Calculated properties

At the DD-RSH-CAM level, O on P's site in zinc-blende InP (F-43m) shows a zero-phonon line energy E_ZPL for capture of a hole by the defect with charge 0 of 1.12 eV, a relaxation energy for hole capture in charge state 0 of 0.15 eV, a mean phonon energy Eph for capture of a hole by the 0 charge state of 28 meV, a lower limit of the Huang-Rhys parameter for hole capture at q = 0 of 5.5, a classical activation barrier to radiationless hole capture at a centre of charge 0 of 1.54 eV and a PL band maximum ħω_max for radiative capture of a VBM hole in charge state 0 of 0.97 eV.
At the r²SCAN+rVV10 with HSE06 band edges level, F on O's site in WO2Cl2 (Pmc21) (site 2a at 0 0.49 0.48) (remark: further charges may be stable; Its formation energy is below zero at every Fermi level, so either the crystal takes up this defect in bulk, or a competing phase that would limit it isn't listed) shows a zero-phonon line energy E_ZPL for capture of a hole by the defect with charge 0 of 2.25 eV, a relaxation energy for hole capture in charge state 0 of 0.44 eV, a mean phonon energy Eph for capture of a hole by the 0 charge state of 79 meV, a lower limit of the Huang-Rhys parameter for hole capture at q = 0 of 5.5, a classical activation barrier to radiationless hole capture at a centre of charge 0 of 1.89 eV and a PL band maximum ħω_max for radiative capture of a VBM hole in charge state 0 of 1.81 eV.
According to r²SCAN with HSE06 band edges, aluminum at the silicon position (AlSi) in high-temperature clinoenstatite (MgSiO3) has a ZPL of the conduction-band-to-defect transition (initial charge state 0) of 4.95 eV.
At the r²SCAN+rVV10 with HSE06 band edges level, aluminum at the magnesium position (AlMg) in MoMgTeO6 (P2_12_12) (remark: further charges may be stable) shows a zero-phonon line energy E_ZPL for capture of a hole by the defect with charge 0 of 3.18 eV, a relaxation energy for hole capture in charge state 0 of 1.02 eV, a mean phonon energy Eph for capture of a hole by the 0 charge state of 69 meV, a lower limit of the Huang-Rhys parameter for hole capture at q = 0 of 14.7, a classical activation barrier to radiationless hole capture at a centre of charge 0 of 1.14 eV and a PL band maximum ħω_max for radiative capture of a VBM hole in charge state 0 of 2.15 eV.
According to r²SCAN with HSE06 band edges, aluminum at the hafnium position (AlHf) in Hf3O3N2 (Cm) (site 2a at 0.73 0 0.88) has a ZPL of the conduction-band-to-defect transition (initial charge state 0) of 3.60 eV, an E_rel (e⁻ capture at q = 0) of 1.10 eV, an average phonon energy for electron capture in charge state 0 of 51 meV, a lower-bound estimate of the Huang–Rhys parameter S for electron trapping in charge state 0 of 21.7, a classical CC-diagram barrier to nonradiative electron trapping by a defect of charge 0 of 1.41 eV and a free-to-bound emission peak (radiative electron capture, initial q = 0) of 2.49 eV.
According to r²SCAN with HSE06 band edges, an oxygen vacancy (VO) in perovskite ScYO3 (site 8d at 0.19 0.57 0.69) (remark: further charges may be stable) has a zero-phonon line energy E_ZPL for capture of a hole by the defect with charge +1 of 3.25 eV, a relaxation energy for hole capture in charge state +1 of 1.12 eV, a mean phonon energy Eph for capture of a hole by the +1 charge state of 52 meV, a lower limit of the Huang-Rhys parameter for hole capture at q = +1 of 21.4, a classical activation barrier to radiationless hole capture at a centre of charge +1 of 1.02 eV and a PL band maximum ħω_max for radiative capture of a VBM hole in charge state +1 of 2.13 eV.
At the r²SCAN with HSE06 band edges level, beryllium at the boron position (BeB) in cristobalite-like BPO4 (remark: further charges may be stable) shows a ZPL of the conduction-band-to-defect transition (initial charge state 0) of 7.01 eV, an E_rel (e⁻ capture at q = 0) of 1.60 eV, an average phonon energy for electron capture in charge state 0 of 103 meV, a lower-bound estimate of the Huang–Rhys parameter S for electron trapping in charge state 0 of 15.5, a classical CC-diagram barrier to nonradiative electron trapping by a defect of charge 0 of 4.59 eV and a free-to-bound emission peak (radiative electron capture, initial q = 0) of 5.42 eV.
According to r²SCAN with HSE06 band edges, antisite indium on the strontium sublattice (InSr) in double perovskite TaInSr2O6 has a zero-phonon line energy E_ZPL for capture of a hole by the defect with charge -1 of 3.23 eV, a relaxation energy for hole capture in charge state -1 of 1.20 eV, a mean phonon energy Eph for capture of a hole by the -1 charge state of 42 meV, a lower limit of the Huang-Rhys parameter for hole capture at q = -1 of 28.7, a classical activation barrier to radiationless hole capture at a centre of charge -1 of 0.86 eV and a PL band maximum ħω_max for radiative capture of a VBM hole in charge state -1 of 2.03 eV.